Within DFT (r2SCAN), BaCoRhP2 in I-4m2 is found to have a cell volume (Z = 2) of 191.5 Å³ and a volume per atom of 19.15 Å³. Pd8Ga2Ge in Immm was studied in DFT (r2SCAN), where its unit cell volume equals 330.3 Å³ and its number of atoms in the cell equals 22. In3PSb2 in P4/mmm was studied in DFT (r2SCAN), where its volume of the conventional unit cell (6 atoms) equals 148.7 Å³ and its volume per atom equals 24.79 Å³. Fr2NaAlF6 in Fm-3m was studied in DFT (PBEsol), where its cell volume (Z = 4) equals 660.6 Å³ and its volume per atom equals 16.52 Å³. Within rSCAN, RuMoN2 in P-3m1 is found to have a unit cell volume (4 atoms) of 39.31 Å³ and a volume per atom of 9.829 Å³. HgGa4Sb4Te in Cm was studied in hybrid DFT (HSE06), where its unit cell volume equals 600.8 Å³ and its number of formula units Z equals 2. Sr2Ca6La in P-6m2 was studied in DFT (r2SCAN), where its volume of the unit cell (9 atoms) equals 411.8 Å³. NiAl7 in P-6m2 was studied in EAM (force field) (remark: doubtful: it relaxed to a cell whose proportions differ from the given one's by over 8%), where its volume of the unit cell equals 125.1 Å³ and its number of atoms in the cell equals 8. LaN2 in I4/mmm was studied in OFR2, where its conventional cell volume equals 84.29 Å³, its number of formula units Z equals 2 and its volume per atom equals 14.05 Å³. Within r2SCAN+D4, ErCl3 in C2/m is found to have a volume of the conventional unit cell (16 atoms) of 478.6 Å³. Within MS1, InGa2BAs4 in P-4m2 is found to have a volume of the conventional unit cell (8 atoms) of 174.4 Å³ and a volume per atom of 21.79 Å³. Within DFT (r2SCAN), Ni4CuAl8 in R-3m is found to have a cell volume V (hexagonal axes, 39 atoms) of 547.6 Å³ and a volume per atom of 14.04 Å³. Zr2PdAu3Al2 in P3m1 was studied in hybrid DFT (HSE06), where its cell volume (8 atoms) equals 144.3 Å³ and its volume per atom equals 18.04 Å³. Within DFT (r2SCAN), BaLaCuBO5 in P4bm is found to have a volume of the unit cell (Z = 2) of 235.4 Å³ and a volume per atom of 13.08 Å³. Within DFT (r2SCAN), TiSi2 in Fm-3m is found to have a conventional cell volume of 209.3 Å³ and a number of atoms in the cell of 12. Within DFT (PBE), Li2SbNbO6 in R-3 is found to have a unit cell volume (hexagonal axes, Z = 3) of 331.3 Å³. Within r2SCAN+U, CaMoF6 in C2/m is found to have a cell volume V of 284.2 Å³, a number of atoms in the cell of 16 and a volume per atom of 17.76 Å³. Within DFT-LDA, SnGeSe2 in P4/mmm is found to have a unit cell volume of 93.35 Å³, a number of formula units Z of 1 and a volume per atom of 23.34 Å³. Within DFT (r2SCAN), Co2FeO4 in Fd-3m is found to have a unit cell volume (Z = 8) of 557.2 Å³ and a volume per atom of 9.950 Å³. Within DFT (PBEsol), Sc2O2Se in P-3m1 (remark: doubtful) is found to have a unit cell volume (Z = 1) of 70.01 Å³. Within r2SCAN+U, Ni2InSbO6 in R3 is found to have a volume of the conventional unit cell (hexagonal axes) of 333.0 Å³ and a number of atoms in the cell of 30. Within hybrid DFT (HSE06), ZrIr2In in P4/mmm is found to have a cell volume of 67.86 Å³ and a number of atoms in the cell of 4. Rb3LaAc2Se6 in C2/m was studied in r2SCAN+rVV10, where its unit-cell volume (Z = 2) equals 843.6 Å³. Within SG4, NbVNi4 in Cmmm is found to have a unit cell volume (Z = 2) of 144.5 Å³.